## ilmenite cadmium metastannate (R-3)
PET-OMAD-S (machine-learned potential) results
unit cell volume (hexagonal axes): 390.3 Å³
number of formula units Z: 6
volume per atom: 13.01 Å³

## Ni2AlIn (Pmma)
HSE06 results
unit cell volume: 370.3 Å³
number of atoms in the cell: 24

## Sn2Sb2Te5 (Cm)
PET-OMat-S (machine-learned potential) results
unit cell volume: 624.6 Å³
number of atoms in the cell: 18
volume per atom: 34.70 Å³

## CrVO4-type thallic phosphate
SOGGA11 results
unit cell volume: 351.2 Å³
number of atoms in the cell: 24

## CmBO3 (P21/m)
r2SCAN results
unit cell volume (10 atoms): 120.8 Å³
volume per atom: 12.08 Å³

## NaSi2P3 (Cc)
r2SCAN+rVV10 results
unit cell volume: 479.3 Å³
number of formula units Z: 4

## Cd3HgTe4 (R3m)
PET-MAD-S 1.6 (machine-learned potential) results
unit cell volume (hexagonal axes): 846.6 Å³
number of formula units Z: 3

## Sc4AlN5 (C2/m)
r2SCAN+D3(BJ)-ATM results
unit cell volume (20 atoms): 214.4 Å³

## Sn3S5Te (P3m1)
vdW-DF3-opt1 results
unit cell volume: 215.2 Å³
number of atoms in the cell: 9

## In4As3Sb (R3m)
LDA results
unit cell volume (hexagonal axes, 24 atoms): 699.0 Å³

## Ni3Al2B2 (Cmmm)
r2SCAN results
unit cell volume: 138.5 Å³
number of atoms in the cell: 14
volume per atom: 9.890 Å³

## LuCo3B2 (P6/mmm)
r2SCANh results
unit cell volume (Z = 1): 64.14 Å³
volume per atom: 10.69 Å³